First-principles data

Crystal & Symmetry & Theory & Remark & Result \\
\hline
LiPt$_{2}$CuO$_{6}$ & R32, rhombohedral & AM05 & doubtful & conventional cell volume (hexagonal axes, 30 atoms) 305.2 Å³ \\
HfZrFe$_{10}$ & Pmmm, orthorhombic & DFT (r2SCAN) & - & unit-cell volume (12 atoms) 165.2 Å³ \\
Zr$_{8}$FeCoZn$_{2}$ & I4/mmm, tetragonal & hybrid DFT (HSE06) & doubtful & unit cell volume (Z = 2) 473.6 Å³ \\
magnesia (MgO) & - & PBE+D4 & - & unit cell volume 77.12 Å³; number of formula units Z 4 \\
HgZnSTe & R3m & DFT-PBEsol & - & volume of the conventional unit cell (hexagonal axes) 319.1 Å³; number of formula units Z 3; volume per atom 26.59 Å³ \\
W$_{5}$Ag & Cmmm, orthorhombic & DFT-PBEsol & - & unit cell volume (Z = 2) 191.1 Å³; volume per atom 15.93 Å³ \\
In$_{2}$TiH$_{6}$ & C2/m, monoclinic & rVV10 & - & cell volume V 200.3 Å³; number of formula units Z 2 \\
BaMg$_{2}$Au & R3m, rhombohedral & DFT (r2SCAN) & - & cell volume V (hexagonal axes, Z = 3) 363.0 Å³ \\
PNO & I2$_{1}$2$_{1}$2$_{1}$, orthorhombic & hybrid DFT (HSE06) & - & unit cell volume 152.0 Å³; number of formula units Z 4 \\
Lu2PbF2 & R-3m & r2SCAN+D3(BJ) & - & volume of the conventional unit cell (hexagonal axes) 292.7 Å³; number of formula units Z 3 \\
LiNiSn & F$\bar{4}$3m, cubic & r2SCAN+rVV10 & - & conventional cell volume (12 atoms) 203.8 Å³ \\
Co3NiPt4 & Im-3m & EAM (force field) & - & conventional cell volume 198.5 Å³; number of formula units Z 2 \\
Nb$_{2}$Au & C2/m, monoclinic & DFT-PBEsol & - & volume of the conventional unit cell 208.6 Å³; number of atoms in the cell 12 \\
Pb$_{2}$Sn$_{4}$SSe$_{5}$ & Cm, monoclinic & MACE-MPA-0 (machine-learned potential) & - & unit cell volume 674.2 Å³; number of formula units Z 2; volume per atom 28.09 Å³ \\
Zr$_{2}$InAl & I$\bar{4}$m2, tetragonal & MACE-MPA-0 (machine-learned potential) & - & cell volume V 165.9 Å³; number of atoms in the cell 8 \\
AuGaTe2 & I-42m & r2SCAN+rVV10 & - & unit cell volume (16 atoms) 499.0 Å³ \\